Calculated properties

Lu<sub>3</sub>GeS<sub>2</sub> in Immm
functional: r2SCAN
compression modulus: 90 GPa

Sn<sub>2</sub>Te<sub>5</sub> in C2/m
functional: HSE06 + SOC
undoped electrical conductivity over relaxation time at 300 K: 0.0023 ×10¹⁸ per Ω m s
undoped electrical conductivity over relaxation time at 600 K: 0.13 ×10¹⁸ per Ω m s
undoped electrical conductivity over relaxation time at 900 K: 0.71 ×10¹⁸ per Ω m s